compound & symmetry & case & theory & remark & formation energy [eV/atom] \\
\hline
RhNbGe & P-6m2 & - & r2SCAN meta-GGA & - & -0.6 \\
Y4Ta2In3C3 & C2/c & - & r2SCAN meta-GGA & - & -0.6 \\
In2AgNaSe3Te & P1 & - & MS2 & doubtful: it includes the strain energy of another functional's geometry & -0.6 \\
PtNi2La & R-3m & - & r2SCAN meta-GGA & - & -0.5 \\
ordered In2P0.5Sb0.5Bi & P-4m2 & - & optB88-vdW & - & 0.0 \\
PbIn2HgI3Cl & P1 & ordered, space group P1, 40% unlike pairs & DFT (PBEsol) & - & -0.6 \\
Bi4LiPt3Sr2 & P-4m2 & - & HSE06 hybrid DFT & - & -0.7 \\
ZnSr2Se2F2 & P-4m2 & - & r2SCAN meta-GGA & - & -2.7 \\
MoNbN2 & P-6m2 & - & r2SCAN meta-GGA & - & -0.8 \\
AuCuTe4 & P2/c & - & r²SCAN+rVV10 & - & -0.1 \\
ordered Cs0.25Li0.75Ge & P-43m & - & r2SCAN meta-GGA & - & -0.2 \\
C13H9NO5 & P-1 & - & r²SCAN+rVV10 & - & -0.3 \\